With r2SCAN, we obtain for Ni₂Pt in I4₁/amd a volume of 12.3 Å³ per atom.

With HSE06, we obtain for P on Ga's site in amorphous Ga2O3 (mean over sites) (remark: this method failed its lab check; a learned potential made the glass; only 2 of 6 sites gave a value) an effective Hubbard U in charge state +1 of -1.63 eV and an effective Hubbard U in charge state 0 of 2.73 eV.

Calculations on the V_S defect in TlSbP₂S₆ in P2₁ (site 2a at 0.09 0.7 0.23) with r2SCAN+rVV10 with HSE06 band edges yield a ZPL position for electron capture by a center of charge +1 of 1.98 eV, a structural relaxation energy after a defect of charge +1 captures an electron of 0.78 eV, an average phonon energy ⟨ħω⟩ for electron trapping at a defect of charge +1 of 38 meV, a lower-bound estimate of the Huang–Rhys parameter S for electron trapping in charge state +1 of 20.6, a classical barrier for nonradiative electron capture in the +1 charge state of 0.46 eV and a luminescence band maximum for radiative capture of an electron by the defect with charge +1 of 1.20 eV.

With r2SCAN+D4, we obtain for Pb₄FeSb₆S₁₄ in P2₁/c an a-axis length of 4.058 Å, a b of 19.207 Å, a unit cell dimension c of 15.644 Å and a unit-cell angle β of 91.95 degrees.

With r2SCAN+rVV10 with HSE06 band edges, we obtain for the LiI(100)/CaAgAs(101̄0) interface, lattice match 2 a barrier height for holes going from LiI to CaAgAs of -2.95 eV.

With r2SCAN, we obtain for Mg₆Ag₅Sn in Immm an electronic density of states N(EF) with SO coupling of 0.26 per eV per atom.

Calculations on InTeI in P3m1 with r2SCAN+rVV10 yield a bulk modulus K of 19 GPa.

Calculations on Ce₂Ac₂O₇ in Fd3̄m with r2SCAN yield a Ce-site Vzz of 28.6 ×10²¹ V/m², a ηQ(Ce) of 0.00, an Ac-site Vzz of -28.6 ×10²¹ V/m² and a ηQ(Ac) of 0.00.

Calculations on Mg₂Co₂Si in P4/mbm with r2SCAN+SOC yield a Co orbital moment for magnetization along the a axis of 0.048 Bohr magnetons.

Calculations on TiOSCl₆ in P1̄ with r2SCAN+U+rVV10 shifted to the HSE06 gap yield a threshold energy for direct absorption of 1 per micrometer of 3.70 eV, a computed E_onset − Eg of 0.07 eV, a threshold energy for direct absorption of 10 per micrometer of 3.93 eV, a coefficient of direct absorption for 589 nm light of 0.00 per μm and an ideal solar cell efficiency for a 0.5 μm thick absorber with direct absorption only of 0.5 %.

With r2SCAN, we obtain for Tm2Au in Pnma an E_form of -0.77 eV per atom.

With r2SCAN+rVV10 with HSE06 band edges, we obtain for the AlAs(110)/BeTe(110) interface a barrier height for holes going from AlAs to BeTe of -0.25 eV.

Calculations on a sheet of Sn2S3 in P21/m (2 layers) with BEEF-vdW yield a surface electron affinity (EA) of 4.94 eV. As measured, Sn2S3 (Pnma) has a surface electron affinity of 3.56 eV (single crystal, 300 K, XPS and IPES).

With r2SCAN+rVV10, we obtain for As₂Se in P3̄m1 an E_form of -0.05 eV per atom.

With r2SCAN+rVV10, we obtain for CdSb₂ in P4₃2₁2 a Cd-site Vzz of -3.04 ×10²¹ V/m² and a ηQ(Cd) of 0.73.

With r2SCAN+rVV10 with HSE06 band edges, we obtain for In(101) on a KAuO₂(011) substrate (remark: this method failed a lab check: a barrier's change between two metals on one substrate) an n-type barrier height of 0.53 eV and a p-type barrier height of 2.37 eV.

With r2SCAN, we obtain for Y₂HfO₅ in Cmcm a r2SCAN gap without SOC of 4.74 eV.

Calculations on ZrTi₇Ni₅ in Imm2 with r2SCAN yield a Zr-site Vzz of 0.88 ×10²¹ V/m², a ηQ(Zr) of 0.47, a Zr quadrupolar coupling magnitude of 3.73 MHz and a maximum zirconium nuclear quadrupole resonance (NQR) frequency of 1.08 MHz.

Calculations on PtSnS₂Te₂ in P3m1 with PBEsol+SOC yield a near-Fermi-level density of states (DOS, window half-width ≈ 0.2 eV) of 0.271 states/eV per atom.

With r2SCAN, we obtain for Sc₅Zr₂Ta₃Os₁₀ in C2/m a computed bandgap of 0.00 eV.

With r2SCAN, we obtain for Rb₃Na₂CeF₉ in P3̄m1 an electron density-of-states effective mass of 42 m_0, an effective density of states for electrons at T = 300 K of 6.9e+21 cm^-3, an energy separation to the next conduction band of 0.26 eV, an effective mass of holes of 8.3 m_0, a valence band DOS mass of 18 m_0 and an effective valence band density of states (300 K) of 2e+21 cm^-3.

Calculations on Ge-site Dy in beta-germanium diselenide in #14 (on the 4e position, fractional coordinates 0.17, 0.15, 0.28) with r2SCAN+rVV10 with HSE06 band edges yield a ZPL position for electron capture by a center of charge 0 of 1.74 eV, a structural relaxation energy after a defect of charge 0 captures an electron of 0.97 eV, an average phonon energy ⟨ħω⟩ for electron trapping at a defect of charge 0 of 14 meV, a classical barrier for nonradiative electron capture in the 0 charge state of 0.15 eV, a luminescence band maximum for radiative capture of an electron by the defect with charge 0 of 0.77 eV and an emission bandwidth at 300 K for electron capture by a center of charge 0 of 0.54 eV.

With r2SCAN, we obtain for Pt14CuIn in Amm2 an E_form of -0.10 eV per atom.

With r2SCAN+rVV10, we obtain for Rb₃Mg₂Br₂Cl₅ in I4/mmm a 11 component of the elastic stiffness tensor in Voigt notation of 55.6 GPa, a 12 component of the elastic stiffness tensor in Voigt notation of 17.6 GPa, a 13 component of the elastic stiffness tensor in Voigt notation of 14.9 GPa, a 33 component of the elastic stiffness tensor in Voigt notation of 50.1 GPa, a 44 component of the elastic stiffness tensor in Voigt notation of 7.1 GPa and a 66 component of the elastic stiffness tensor in Voigt notation of 20.9 GPa.